Calculated properties

Within r2SCAN+rVV10, Sn2Na2Br3Cl3 (space group #146) is found to have a ΔEf of -1.4 eV atom⁻¹.
Tc3Y2Si (space group #194) was studied in r2SCAN+rVV10, where its ΔEf equals -0.4 eV atom⁻¹.
CdMgSi2Sb4 (space group #82) was studied in PBEsol, where its ΔEf equals 0.0 eV atom⁻¹.
Within r2SCAN, Zn4AuCa5 (space group #123) is found to have a ΔEf of -0.3 eV atom⁻¹.